First-principles data

TbB4 (P4/mbm) | rev-vdW-DF2 | cell volume 202.2 Å³ | number of formula units Z 4
AsLiSTe (P1, no. 1) | r2SCAN+D4 | unit-cell volume (Z = 3) 284.5 Å³ | volume per atom 23.71 Å³
Se3TeW2 (P3m1, no. 156) | PBE+D3(BJ) | cell volume 125.4 Å³ | number of formula units Z 1
indium aluminum antimonide (InAlSb2) (P3m1, no. 156) | r²SCAN | volume of the conventional unit cell 129.0 Å³ | number of formula units Z 1 | volume per atom 32.25 Å³
Zn-Pb compound ZnPb2 (I4/mcm, no. 140) | LDA | cell volume V 291.2 Å³ | number of atoms in the cell 12 | volume per atom 24.27 Å³
Ca-Au-Ga compound Ca2Au2Ga (C2/m, no. 12) | r²SCAN | volume of the unit cell 229.8 Å³ | number of atoms in the cell 10
rock-salt SrTe (Fm-3m) | r²SCAN | unit cell volume 301.1 Å³ | number of formula units Z 4
barium indium telluride (BaIn2Te) (Cmcm, no. 63) | r2SCAN+rVV10 | cell volume V (Z = 4) 577.8 Å³ | volume per atom 36.11 Å³
cesium copper phosphide (CsCu2P) (I41/amd, no. 141) | GGA-PBEsol | unit cell volume (Z = 4) 470.5 Å³
strontium magnesium antimonide (Sr11Mg24Sb24) (R-3, no. 148) | r²SCAN | volume of the unit cell (hexagonal axes, Z = 3) 5455 Å³
antiperovskite CInLa3 | GGA-PBEsol | volume of the conventional unit cell (Z = 1) 137.9 Å³
GdCoSi (P4/nmm) | SevenNet-0 (machine-learned potential) | unit-cell volume (6 atoms) 107.1 Å³